Simulation summary

compound, space group, theory, result
TlCaHfF7, Cmcm, r²SCAN, "hole effective mass along the b axis 3.7 mₑ; a-axis hole mass m_h,a 11 mₑ; hole effective mass along c 11 mₑ"
Mo1 Nb1 O6 Sr2, P2₁/c, r²SCAN+U, "hole effective mass along the b axis 1.5 mₑ; a-axis hole mass m_h,a 1.6 mₑ"
Ba1 O6 Ru1 Ta1, P312, r²SCAN, m* of holes parallel to the (001) plane 6.8 mₑ; hole effective mass along c 18 mₑ
Cu1 Mo1 O6 Te1, P4̄2₁m, r²SCAN+rVV10, m* of holes parallel to the (001) plane 2.2 mₑ
Cl9 Cr2 Li1 Tl3, P3̄m1, r²SCAN+U, m* of holes parallel to the (001) plane 2.9 mₑ; hole effective mass along c 2.8 mₑ
Ba1 Cl8 Ge2 Mn1, P1̄, r²SCAN+U+rVV10, hole eff. mass (19° from [110]) 5.2 mₑ; hole eff. mass (4° from [11̄0]) 5.7 mₑ; hole effective mass along c 20 mₑ
B2 Ge2 O8 Sr1, Pnma, r²SCAN, "hole effective mass along the b axis 11 mₑ; a-axis hole mass m_h,a 23 mₑ; hole effective mass along c 47 mₑ"
Be1 Cl6 Na2 Sn1, R3, r²SCAN+rVV10, m* of holes parallel to the (001) plane 12 mₑ; hole effective mass along c 3.7 mₑ
Al2 In1 N3, Cc, r²SCAN, hole eff. mass (5° from [101]) 0.75 mₑ; hole eff. mass (5° from [101̄]) 2.8 mₑ; hole effective mass along the b axis 11 mₑ
Cl6 Na1 Ti1 V1, C2/c, r²SCAN+U, "a-axis hole mass m_h,a 12 mₑ; hole effective mass along the b axis 15 mₑ; hole effective mass along c 30 mₑ"
F6 Pb1 Sn1, R3̄, r²SCAN, m* of holes parallel to the (001) plane 3.4 mₑ; hole effective mass along c 1.8 mₑ
Ag3 F7 Mg2, I4/mmm, r²SCAN, m* of holes parallel to the (001) plane 5.5 mₑ
C6H6O2S, P21/c, r²SCAN+rVV10, [101̄] hole mass 4.5 mₑ; m_h* (21° from a*) 11 mₑ; hole effective mass along the b axis 12 mₑ
ScSbSe3, P21/m, r²SCAN+rVV10, effective hole mass along a direction 29° from the a axis 0.35 mₑ; hole effective mass at 29° from the c* axis 0.61 mₑ; hole effective mass along the b axis 1.1 mₑ
Na2Cu2PuS4, C2/m, r²SCAN, hole effective mass along the b axis 0.59 mₑ; hole eff. mass (20° from [101̄]) 10 mₑ; hole eff. mass (18° from [101]) 22 mₑ
C2 O2 Rb1, C2/m, r²SCAN, hole effective mass along the b axis 1.9 mₑ; hole eff. mass (27° from [101̄]) 13 mₑ; hole eff. mass (17° from [101]) 27 mₑ
F6 Li1 Ti1 Tl1, P312, r²SCAN, m* of holes parallel to the (001) plane 2.5 mₑ; hole effective mass along c 0.84 mₑ
Cs2SnTeS2, C2/m, r²SCAN+rVV10, hole effective mass along the b axis 0.58 mₑ; hole eff. mass (2° from [101̄]) 1.9 mₑ; hole eff. mass (19° from [101]) 4.7 mₑ
Mo1 O6 U1, P2₁/c, r²SCAN, hole band mass in a direction inclined at 3° to [001] 5.1 mₑ; m_h* (3° from a*) 8.1 mₑ; hole effective mass along the b axis 18 mₑ
tetragonal CaMnO₃, -, r²SCAN+U, m* of holes parallel to the (001) plane 3.8 mₑ; hole effective mass along c 1.1 mₑ
K2Na2HgSb2, R-3m, r²SCAN+rVV10, m* of holes parallel to the (001) plane 2.2 mₑ; hole effective mass along c 6.1 mₑ
Cl8 Li2 Sr1 Th1, P2/m, r²SCAN+rVV10, effective hole mass along a direction 11° from the a axis 6.0 mₑ; hole effective mass at 11° from the c* axis 19 mₑ
C₂₄H₂₈B₂CaN₁₆O₂, P1̄, r²SCAN+rVV10, effective hole mass along a direction 5° from the a axis 2.7 mₑ; effective hole mass at 21 degrees from the direction perpendicular to the a–c plane 5.5 mₑ; hole effective mass at 7° from the c* axis 19 mₑ
F6 Mo1, Pnma, r²SCAN+rVV10, "hole effective mass along the b axis 7.8 mₑ; hole effective mass along c 18 mₑ; a-axis hole mass m_h,a 22 mₑ"
Cs1 I1 O6 Sn1, P312, r²SCAN, m* of holes parallel to the (001) plane 8.3 mₑ; hole effective mass along c 11 mₑ
Br6 K2 Na3 Rb1, C2/m, r²SCAN+rVV10, hole eff. mass (26° from [101̄]) 3.2 mₑ; hole effective mass along the b axis 3.4 mₑ; hole eff. mass (16° from [101]) 3.5 mₑ
Al1 In1 Se6 Zn3, R3, r²SCAN+rVV10, m* of holes parallel to the (001) plane 2.6 mₑ; hole effective mass along c 0.30 mₑ
ordered Sb₂Se₂.₆₂₅S₀.₃₇₅, P1̄, r²SCAN+rVV10, [11̄0] hole mass 0.77 mₑ; [110] hole mass 1.2 mₑ; effective hole mass along the ab-plane normal 2.8 mₑ
Ba1 Na2 Nb2 O7, Imm2, r²SCAN, "a-axis hole mass m_h,a 1.1 mₑ"
BaAg2SnTeSe3, P1, r²SCAN+rVV10, hole effective mass at 23° from the c* axis 0.25 mₑ; hole eff. mass (12° from [11̄1̄]) 0.37 mₑ; hole eff. mass (12° from [110]) 0.69 mₑ
Na2ZnS2, Ibam, r²SCAN, "hole effective mass along c 1.3 mₑ; hole effective mass along the b axis 1.6 mₑ; a-axis hole mass m_h,a 2.2 mₑ"
Ag1 C2 Cs2 O6, C2/m, r²SCAN, hole effective mass along the b axis 0.15 mₑ